DFT results

r2SCAN gives the (110) surface of Mg2VN3 [C2/c] (ending in Mg over N and Mg) an outer atoms move out from slab middle (Mg) of -0.17 Å.

r²SCAN+rVV10 predicts that CsCdBr3 [Pnma] has a shear modulus of 9 GPa and a Young's modulus of 24 GPa. When CsCdBr3 (hexagonal, P63/mmc) is measured, the shear modulus is 7.7 GPa (G66 component).

HSE06 predicts that Mo_Mn in YbMnSb2 [P4/nmm, #129] (1 in 8) (remark: 4f levels left out) has a computed gap between filled and empty levels of 0.000 eV.

AM05 gives TaRuCoCu [Pmmm, #47] a volume of 12.9 Å³ per atom.

r2SCAN predicts that Sc2ZrNiIr2Al3 [Amm2, #38] has a quadrupole coupling size (Zr) of 22.0 MHz, a highest NQR line (Zr) of 5.85 MHz, a field gradient Vzz (Ni) of 2.34 ×10²¹ V/m², a field gradient's asymmetry (Ni) of 0.00, a quadrupole coupling size (Ni) of 9.18 MHz and a highest NQR line (Ni) of 4.59 MHz.

r²SCAN+rVV10 gives BaSnBi [Cmcm] a plasma frequency of 3.39 eV, a rms Fermi velocity of 6.30 ×10⁵ m/s, a resistivity times mean free path of 31.7 ×10⁻¹⁶ Ω m², a lowest plasma frequency of 1.76 eV, a highest plasma frequency of 4.70 eV and a resistivity times mean free path along best axis of 18.3 ×10⁻¹⁶ Ω m².

r2SCAN gives Mg2WRh3 [P4/mmm, #123] a lattice constant a of 2.940 Å, a lattice constant c of 10.17 Å, a density of 10.23 g/cm³ and a mean distance to the nearest neighbour of 2.665 Å.

r²SCAN+rVV10 predicts that the (110) surface of AgCd2InSe4 [I-42m] (ending in AgInSe2 over Cd2Se2, from the bulk band edges) has a surface electron affinity of 5.07 eV.

HSE06 + spin-orbit coupling gives p-type carriers in BiSF [Pnma, #62] a highest power factor over relaxation time (300 K) of 35 ×10¹⁰ W/(m K² s), a highest power factor over relaxation time (600 K) of 59 ×10¹⁰ W/(m K² s) and a highest power factor over relaxation time (900 K) of 70 ×10¹⁰ W/(m K² s).

r2SCAN gives MoPt3 [P4/mmm, #123] an electrons per atom (filled shells, Mo 4d) of 5.1, a band centre from the Fermi level (filled shells, Mo 4d) of -3.17 eV, an electrons per atom (filled shells, Pt 5d) of 8.9 and a band centre from the Fermi level (filled shells, Pt 5d) of -3.68 eV.

HSE06+D3(BJ) predicts that Nb2ZnCl6 [C2/m, #12] has a volume of 19.7 Å³ per atom.

HSE06+D3 gives C2BiO3 [C2/m, #12] (-2.4% biaxial strain in the (100) plane) a lowest optical phonon at the zone centre (negative if imaginary) of 52.87 cm⁻¹.

r²SCAN+rVV10 with HSE06 band edges gives a film of CdZnTe2(100) [zincblende (110)] on ZnAs2(010) a valence offset (film less substrate) of 0.0254 eV and a conduction offset (film less substrate) of 0.675 eV.

r²SCAN + spin-orbit coupling gives K2PdSb2 [Cmcm] a valence spin splitting of 0.00 meV, a valence spin splitting coefficient α of 0.00 eV Å, a conduction spin splitting of 0.00 meV and a conduction spin splitting coefficient α of 0.00 eV Å.

r²SCAN with HSE06 band edges predicts that Al_i in ScAlO3 perovskite (in the growth that favours it most) (remark: further charges may be stable) has a formation energy with Fermi level at valence band top (charge +3) of -6.65 eV, a formation energy with Fermi level at valence band top (charge +2) of -1.93 eV and a formation energy with Fermi level at valence band top (charge +1) of 3.71 eV.

r²SCAN+U+rVV10 shifted to the HSE06 gap predicts that Fe2(C2O4)(HPO4)2·2H2O [P-1, #2] has an onset of direct absorption at 1 per μm of 4.16 eV, a computed onset above band gap of 0.03 eV, an onset of direct absorption at 10 per μm of 4.21 eV, a direct absorption at 589 nm of 0.00 per μm and an efficiency of an ideal solar cell 0.5 μm thick by direct absorption of 0.0 %.

r²SCAN+U gives V2O3 [Pbca] a hole mass (along b) of 4.3 m_e and a hole mass (along a) of 5.5 m_e.

WC gives Lu2PdAg [P4/mmm] (+1.5% uniaxial strain along [110], other dimensions held) (remark: doubtful) a density of states within about 0.2 eV of the Fermi level of 0.574 states/eV per atom and a mean Fermi velocity of 6.506 10⁵ m/s.

r2SCAN predicts that La4ZnGa3 [I4/mmm, #139] (remark: metallic, and in good metals electrons carry most of the heat) has a bulk over shear modulus of 1.96, a longitudinal sound speed of 3.76 km/s, a transverse sound speed of 2.07 km/s, a mean sound speed of 2.31 km/s, a Debye temperature of 229 K and a minimum lattice thermal conductivity of 0.49 W/(m K).

r2SCAN gives La6Ga11TaO28 [C2, #5] a volume of 13.1 Å³ per atom.

r²SCAN + spin-orbit coupling predicts that C6H8O4 [P-1, #2] has a valence spin splitting of 0.00 meV, a valence spin splitting coefficient α of 0.00 eV Å, a conduction spin splitting of 0.00 meV and a conduction spin splitting coefficient α of 0.00 eV Å.

r²SCAN+rVV10 with HSE06 band edges predicts that C_O in Ba3Sb2O [Pbam, #55] (in the growth that favours it most) (remark: further charges may be stable) has a formation energy with Fermi level at valence band top (charge -1) of 4.95 eV and a formation energy with Fermi level at valence band top (charge -2) of 6.55 eV.

r2SCAN gives Mn2C [Pnnm, #58] a rms displacement at 298 K (Mn, a) of 0.070 Å, a rms displacement at 298 K (Mn, b) of 0.070 Å, a rms displacement at 298 K (Mn, c) of 0.059 Å, a rms displacement at 298 K (C, a) of 0.069 Å, a rms displacement at 298 K (C, b) of 0.070 Å and a rms displacement at 298 K (C, c) of 0.062 Å.

HSE06 predicts that Eu3GeO5 [Cmc21, #36] has a computed band gap of 1.51 eV.